| formula | symmetry | case | method | result |
|---|---|---|---|---|
| monoclinic Bi2NiZrO6 | P21/c, no. 14 | - | r2SCAN+U | ratio of bulk modulus to shear modulus 2.42; speed of longitudinal sound waves 5.32 km s⁻¹; shear wave velocity 2.75 km s⁻¹; average elastic wave velocity vm 3.08 km s⁻¹; TD 390 K; theoretical minimum κL 1.1 W m⁻¹ K⁻¹ |
| tetragonal TaW4Ir5 | P4/mmm, no. 123 | - | r2SCAN meta-GGA | unscreened plasma energy of the conduction electrons 7.09 eV; smallest principal value of unscreened ħω_p 5.98 eV; energy of the lowest-lying plasmon 14.63 eV; αs (opaque sample) 39 %; visible light transmittance of a 10 nm film 14 %; spectral width of the indefinite-permittivity range 0.00 eV |
| Rb3K3HgBr8 | R-3m | - | r2SCAN+rVV10 shifted to the HSE06 gap | long-wavelength refractive index 1.67; high-frequency dielectric constant ε∞ 2.79; n(589 nm) 1.71; optical anisotropy Δn in the long-wavelength limit 0.001; refractive-index anisotropy at 589 nm 0.000; V-number 23 |
| Fe4O5 | Cmcm | (001) surface | r2SCAN meta-GGA | surface energy γ 1.3 J/m² |